According to r²SCAN, dilute-limit Si incorporation in CuZr2 in I4/mmm, No. 139 (remark: it replaces Cu) has a ΔH_sol at saturation of 1.25 eV and a ΔV of 2.7 Å³ per solute atom.
According to r2SCAN+rVV10, C30H37NO6 in P1, No. 1 has a minimum hydrogen–oxygen bond distance d_min of 0.98 Å, a minimum carbon–hydrogen bond distance d_min of 1.08 Å, a minimum carbon–oxygen bond distance d_min of 1.21 Å, a C–C nearest-neighbor distance of 1.35 Å and a minimum carbon–nitrogen bond distance d_min of 1.47 Å.
At the r2SCAN with HSE06 band edges level, a crystalline Pt gate electrode on Al2O3, with 4.5 interfacial O atoms per nm² (remark: a learned potential made the glass; doubtful) shows a Schottky barrier Φ_p of 1.995 eV.
According to r2SCAN+rVV10, F-43m InP(100) on I-42d CuAlTe2(001), fit 2 has a minimum atom–atom separation across the interface of 2.24 Å.